Computed values

MgFe2O4 [P2/c]
functional: r²SCAN
volume of the conventional unit cell (Z = 4): 290.9 Å³

CuGaSeTe [I212121]
functional: LDA
unit cell volume: 379.4 Å³
number of formula units Z: 4

Mo3OsPt2 [P2_1/m]
functional: r²SCAN
unit cell volume (12 atoms): 179.9 Å³

skutterudite CoAs3 [Im-3]
functional: r2SCAN+D4
cell volume V: 545.3 Å³
number of formula units Z: 8